| compound | symmetry | theory | mean Bader basin volume (Ba) [Å³] | mean Bader basin volume (Cd) [Å³] | mean Bader basin volume (V) [Å³] | mean Bader basin volume (O) [Å³] |
|---|---|---|---|---|---|---|
| BaCdV₂O₇ | Pnma | r2SCAN | 24.1 | 15.2 | 7.5 | 15.6 |